DFT results

MACE-MPA-0 (machine-learned potential) run on IrFe (R3̄m) finished: unit-cell volume (hexagonal axes) = 80.70 Å³, number of atoms in the cell = 6, volume per atom = 13.45 Å³
PET-OMAD-S (machine-learned potential) run on Cd₂HgS₂Te (Imm2) finished: unit-cell volume (Z = 2) = 333.9 Å³
HSEsol run on Zn4TeS3 (Pmn21) finished: volume of the unit cell = 339.7 Å³, number of formula units Z = 2
r2SCAN run on Y₃Al (Pm3̄m) finished: conventional cell volume (4 atoms) = 110.2 Å³
PET-OMAD-S (machine-learned potential) run on Ba₂Ca₆Zn₃Ag (I4mm) finished: volume of the conventional unit cell (24 atoms) = 761.7 Å³, volume per atom = 31.74 Å³
PBEsol run on ordered ZnSi₀.₇₅Ge₀.₂₅N₂ (P1) finished: volume of the conventional unit cell (16 atoms) = 168.5 Å³
r2SCAN run on PtNiGe (Amm2) finished: conventional cell volume = 247.8 Å³, number of formula units Z = 6
PBE run on Cs2EuMg2Te4 (Ibam) finished: unit-cell volume = 1584 Å³, number of atoms in the cell = 36, volume per atom = 44.00 Å³
r2SCAN run on Pb₂SiGe₂ (Cm) finished: volume of the conventional unit cell = 574.9 Å³, number of formula units Z = 4
r2SCAN run on LiZrPdAl (P-43m) finished: unit cell volume (16 atoms) = 257.6 Å³
WC run on Cs₂NaSbBr₆ (Fm3̄m) finished: conventional cell volume (Z = 4) = 1441 Å³
r²SCAN+rVV10 run on Ba₇Sb₄O (C2/m) finished: unit-cell volume (Z = 2) = 1008 Å³